{"compound": "Cs₂Li₂NpS₄", "space_group": "C2/m", "method": "r2SCAN+rVV10", "unsigned on-site spin magnetic moment (Np, w/ SOC) [μB]": 2.77}
{"compound": "Rh6Sn4B", "space_group": "P63/mmc", "method": "r2SCAN", "N_4d(EF) of Rh in states/(eV·Rh atom)": 0.22, "N_5s(EF) of Sn in states/(eV·Sn atom)": 0.023, "N_5p(EF) of Sn in states/(eV·Sn atom)": 0.18, "N_2p(EF) of B in states/(eV·B atom)": 0.11}
{"compound": "CuPtWO₆", "space_group": "Pc", "system": "at 600 K", "method": "r2SCAN", "cubic anharmonic force as a percentage of the harmonic force at classical thermal displacements": 20, "percent 4-phonon contribution to τ⁻¹ of heat-carrying phonons": 10, "Wigner coherence term as a percentage of total κL": 15}
{"compound": "Ti2Nb2CN3", "space_group": "P4mm", "method": "PET-OMat-S (machine-learned potential)", "K0 [GPa]": 275}
{"compound": "LaMnSb₂", "space_group": "P4/nmm", "method": "PBEsol", "volume per atom [Å3/atom]": 24.7}
{"compound": "BiTiNbO₆", "space_group": "P1", "system": "at 300 K", "method": "r2SCAN", "lattice thermal conductivity along the a axis within a single 100 nm grain [W/(m·K)]": 1.7, "grain-interior phonon thermal conductivity parallel to b at 100 nm grain size [W/(m·K)]": 1.6, "lattice thermal conductivity κL of an individual 100 nm crystallite along the c axis [W/(m·K)]": 2.2}
{"compound": "Ba₂CuO₃", "space_group": "Immm", "system": "(101) surface plane, Ba termination above O, from the bulk band edges", "method": "r2SCAN", "remark": "The ionisation energy lies outside the usual range, so it may be wrong", "conduction band minimum below the vacuum level [eV]": 0.62}
{"compound": "Cd₃SnSi₂O₈", "space_group": "C2/m", "method": "BEEF-vdW", "remark": "doubtful: it includes the strain energy of another functional's geometry", "ΔHf [eV per atom]": -1.76}